DFT results

sodium silver palladium fluoride (Na₂AgPdF₆) (space group P1) by r2SCAN → electrons per atom (filled shells, Ag 4d) 9.8, band centre from the valence band top (filled shells, Ag 4d) -1.80 eV, electrons per atom (filled shells, Pd 4d) 8.0, band centre from the valence band top (filled shells, Pd 4d) -3.48 eV, electrons per atom (filled shells, F 2p) 5.7, band centre from the valence band top (filled shells, F 2p) -4.56 eV
manganese silicide (Mn₂Si) (space group Immm) by r2SCAN → resistivity times mean free path along worst axis 20.7 ×10⁻¹⁶ Ω m²
Hf2PdZn3 (space group Fmmm) by r2SCAN → permittivity at 633 nm (ε1) -4.5, permittivity at 633 nm (ε2) 22
intermetallic Y₅InGa₂ (space group I4/mcm) by r2SCAN → energy of formation -0.61 eV/atom
GeAsSe (space group C2/m) by r2SCAN and r2SCAN+rVV10 → electronic permittivity 10.6, ionic permittivity 1.57, refractive index 3.25, birefringence 0.753, reflectance below the gap 0.280, electronic polarisability 13.6 Å³ per formula unit
Hf₄InC₂Se (space group P6̄m2) by r2SCAN → plasma frequency 3.20 eV, rms Fermi velocity 6.53 ×10⁵ m/s, resistivity times mean free path 31.5 ×10⁻¹⁶ Ω m², lowest plasma frequency 2.03 eV, highest plasma frequency 3.65 eV, resistivity times mean free path along best axis 24.3 ×10⁻¹⁶ Ω m²
Cu₃NbSe₂S₂ (space group Cmm2) by r2SCAN + spin-orbit coupling → undoped Seebeck coefficient (a, 900 K) 32 μV/K, undoped Seebeck coefficient (b, 900 K) 165 μV/K, undoped Seebeck coefficient (c, 900 K) 66 μV/K
MgMnSi₂O₆ (space group C2/c), evaluated at temperature T = 300 K by r2SCAN+U → frequency below which heat is carried in 100 nm grains (50%) 112 cm-1, frequency below which heat is carried in 100 nm grains (90%) 387 cm-1
rubidium tin aluminum fluoride (RbSnAlF₆) (space group P1), constrained to the CsSnAlF₆ lattice by HSE06 → computed band gap 5.59 eV
V5Cr4 (space group I4/mmm), (110) surface, 12.3 Å film by r2SCAN+rVV10 → surface energy 3.32 J/m2
intermetallic Y₄Ru₂Ag (space group R3̄m) by PBEsol+DMFT → largest lasting moment of a d shell in the paramagnet 0.039 μB, largest instantaneous moment of a d shell 1.448 μB, mass enhancement of the quasiparticles 1.029
intermetallic MnNiPdAl (space group I4̄m2) by r2SCAN → interband ε2 (3 eV) 10, interband ε2 (5 eV) 7.0
strontium palladium platinum arsenide (SrPd₂PtAs) (space group P4/nmm) by r2SCAN → electrons per atom (filled shells, As 4p) 3.8, band centre from the Fermi level (filled shells, As 4p) -4.18 eV
neptunium copper arsenide (NpCuAs₂) (space group P4/nmm) by r2SCAN → volume 19.3 Å³/atom
titanium tantalum germanide (TiTa₂Ge₆) (space group C222), (001) surface, d_slab = 13.5 Å by HSE06 (remark: doubtful: it includes the strain energy of another functional's geometry) → surface energy 2.19 J/m2
lanthanum pentaphosphide (space group P2₁/m) by r2SCAN → volume 22.1 Å³/atom
cesium potassium yttrium bromide (Cs₂KYBr₆) (space group P2₁/c) by r2SCAN+rVV10 shifted to the HSE06 gap → refractive index at long wavelengths 1.71, electronic permittivity 2.91, refractive index at 589 nm 1.74, birefringence at long wavelengths 0.006, birefringence at 589 nm 0.006, Abbe number 34
α-SrGe(PO₄)₂, n-type conduction by HSE06 + spin-orbit coupling → highest power factor over relaxation time (300 K) 5.0 ×10¹⁰ W/(m K² s), highest power factor over relaxation time (600 K) 15 ×10¹⁰ W/(m K² s), highest power factor over relaxation time (900 K) 25 ×10¹⁰ W/(m K² s)
osmium disulfide (space group Pnnm) by r2SCAN → bulk modulus 182 GPa
wurtzite GaSb (space group P63mc), O on Sb's site by HSE06 → transition level above valence band (+1/-1) 0.35 eV, transition level below conduction band (+1/-1) 0.39 eV
CdCr2SnO6 (space group R3), Ga substituting for Cd, 1 in 4 by AK13 → net spin moment of the cell 25 μB, largest spin moment on one atom 3.133 μB
Mn2Fe4Al3In3 (space group I4/mmm) by LDA → net moment 0.89 μB/atom
Li₂CaGeSe₄ (space group I4̄2m) by PBEsol → bulk modulus 37 GPa
platinum nickel silicide (Pt₂NiSi₃) (space group R3m), -3% isotropic strain within the (112̄0) plane by PET-MAD-S 1.6 (machine-learned potential) → volume 15.1 Å³/atom